Simulation summary

Calculations on indium vanadate-V with r²SCAN yield an electron density of states mass of 3.9 m_e, an effective density of conduction states at 300 K of 1.9e+20 per cm³, a distance to the next conduction band of 0.51 eV, a hole mass of 1.7 m_e, a hole density of states mass of 2.1 m_e and an effective density of valence states at 300 K of 7.8e+19 per cm³.
With r2SCAN+U, we obtain for orthorhombic FeTi5O12 in F222, No. 22 a largest atomic moment of 3.40 μB, a magnetisation of 0.00 T and a lead of parallel spins over the best other order of -2 meV per magnetic atom.
With r²SCAN, we obtain for orthorhombic CaCu2S2 in Pnma, No. 62 a field gradient Vzz (Ca) of -1.80 ×10²¹ V/m², a field gradient's asymmetry (Ca) of 0.24, a quadrupole coupling size (Ca) of 1.77 MHz and a highest NQR line (Ca) of 0.378 MHz.
With r2SCAN+U shifted to the HSE06 gap, we obtain for orthorhombic SmErCr2O8 in F222, No. 22 (remark: 4f levels left out) a calculated onset above band gap of 0.31 eV, an onset of direct absorption at 10 per μm of 2.34 eV, a direct absorption at 589 nm of 0.00 per μm and an efficiency of an ideal solar cell 0.5 μm thick by direct absorption of 9.6 %.
With HSE, we obtain for monoclinic Ba2NbF8 in Cm, No. 8 a calculated least direct gap of 2.33 eV.
With r2SCAN+rVV10, we obtain for glassy Si18.1La8.7Zr8O65.2 (remark: a learned potential made the glass) a mean Born charge (La) of 4.07 e, a mean Born charge (O) of -2.06 e, a mean Born charge (Si) of 3.35 e and a mean Born charge (Zr) of 4.73 e.
With r2SCAN+rVV10, we obtain for trigonal ordered Cd0.5Zn0.5Te in P3m1, No. 156 an electron mass (in the ab plane) of 0.11 m_e and an electron mass (along c) of 0.13 m_e.
With r2SCAN+U, we obtain for the random-alloy phase of In2V0.5Ti0.5O5 in Pnma, No. 62 a mixing energy of 0.0 meV/atom, an interaction parameter of 0.001 eV per shared site, a net spin moment of 0.06 μB/atom, a density of 6.31 g/cm³ and a volume above Vegard's law of 0.0 %.
With r²SCAN, we obtain for SrNb5O13 in Pbcm a mean Bader charge (Sr) of 1.72 e, a mean Bader charge (Nb) of 2.82 e and a mean Bader charge (O) of -1.22 e.
Calculations on trigonal CrSnSbO6 in P-31c, No. 163 with r2SCAN+SOC yield a magnetic anisotropy constant of 0.057 MJ/m³ and a magnetic anisotropy energy of 0.035 meV per magnetic atom.
With r2SCAN+rVV10, we obtain for hexagonal NdAgHg in P-6m2, No. 187 (remark: 4f moments left out; the magnetic order is undecided) a largest atomic moment of 0.05 μB, a magnetisation of 0.01 T, a size of the spin polarisation at Fermi level of 9 % and a lead of parallel spins over the best other order of 1 meV per magnetic atom.
With r²SCAN, we obtain for Na2CrSe3 in C2/m a field gradient Vzz (Cr) of -1.45 ×10²¹ V/m², a field gradient's asymmetry (Cr) of 0.09, a quadrupole coupling size (Cr) of 5.25 MHz and a highest NQR line (Cr) of 2.63 MHz.
Calculations on monoclinic LiPm2IrO6 in P2_1/c, No. 14 with r²SCAN yield a distance to the next valence band of its spin of 0.00 eV.
With r²SCAN, we obtain for LaCuZn3 in Cmcm a states at the Fermi level of 0.66 per eV per atom.
Calculations on α-cristobalite silica with r²SCAN yield a lattice thermal conductivity along a at 300 K by the Boltzmann equation in r2SCAN of 4.72 W/(m K), a lattice thermal conductivity along b at 300 K by the Boltzmann equation in r2SCAN of 4.72 W/(m K), a lattice thermal conductivity along c at 300 K by the Boltzmann equation in r2SCAN of 4.50 W/(m K), a free path beyond which half of the heat is carried at 300 K by the Boltzmann equation in r2SCAN of 3.0 nm, a mean lattice thermal conductivity with one isotope of each element at 300 K by the Boltzmann equation in r2SCAN of 4.67 W/(m K) and a share of the heat-carrying phonons' scattering that is by four-phonon collisions at 300 K by the Boltzmann equation in r2SCAN of 34.3 %. In the lab, it shows a thermal conductivity of 6 W/(m K) (α-cristobalite, 298 K, approximate value).
With GGA-PBEsol, we obtain for tetragonal ordered In0.5Al0.5P in P-4m2, No. 115 (-3% equibiaxial strain in (100)) an energy relative to the unstrained cell of 19.03 meV/atom and a mean in-plane stress, positive in tension of -4.484 GPa.